Computed values

Formula & Symmetry & Functional & Result \\
\hline
rhombohedral Cs2BrCl & R-3m & DFT-r2SCAN & cell volume V (hexagonal axes) 550.3 Å³; number of atoms in the cell 12; volume per atom 45.86 Å³ \\
monoclinic WCrGa8 & C2/m & PET-OMat-S (machine-learned potential) & unit-cell volume 310.9 Å³; number of atoms in the cell 20 \\
trigonal InGa2Al3P6 & P3m1 & HISS+SOC & unit cell volume (Z = 1) 251.9 Å³ \\
rutile GeO2 & - & DFT-PBE & unit-cell volume (Z = 2) 59.32 Å³ \\
Heusler Ni2ZrAl & - & DFT-PBEsol & unit cell volume 222.4 Å³; number of atoms in the cell 16 \\
half-Heusler TiNiSn & F-43m & MACE-MPA-0 (machine-learned potential) & unit cell volume (Z = 4) 210.5 Å³; volume per atom 17.54 Å³ \\
A15 Nb3Ga & Pm-3n & DFT-PBEsol & unit-cell volume 134.2 Å³; number of atoms in the cell 8; volume per atom 16.78 Å³ \\
AgTlSiP2 & C2/m & DFT-r2SCAN & volume of the unit cell (Z = 4) 491.4 Å³ \\